Simulation summary

According to r²SCAN, Ca₄Mn₂O₇ (Cmce, orthorhombic) has a unit cell volume (Z = 4) of 640.6 Å³. According to r²SCAN, BeZn₂Te₃ (Imm2, orthorhombic) has a unit cell volume (Z = 2) of 317.6 Å³.